1. rhombohedral GeTe(11-20) with a tetragonal ZrSiSe(001) overlayer: r2SCAN+rVV10 shortest nearest-neighbor distance across the interface 3.30 Å, interface dipole Δ 0.154 eV
2. layered perovskite Ca₃Ti₂O₇(100) with a cubic CoSi₂(110) overlayer: r2SCAN+rVV10 shortest nearest-neighbor distance across the interface 1.70 Å, interface dipole Δ 3.19 eV
3. Pm-3m YZn(110) on Fd-3m C(110), fit 4: r2SCAN+rVV10 shortest nearest-neighbor distance across the interface 2.06 Å
4. tetragonal PbTiO₃(210) with a B3 AlSb(110) overlayer: r2SCAN+rVV10 shortest nearest-neighbor distance across the interface 1.76 Å, interface dipole Δ 0.88 eV
5. cubic Si(111) with a hexagonal Pt₂B(0001) overlayer, lattice match 2: r2SCAN+rVV10 shortest nearest-neighbor distance across the interface 2.38 Å, interface dipole Δ 0.271 eV
6. R-3c Zr3O(0001) on P-3m1 MgBr2(0001), fit 2: r2SCAN+rVV10 shortest nearest-neighbor distance across the interface 3.27 Å, interface dipole Δ 1.25 eV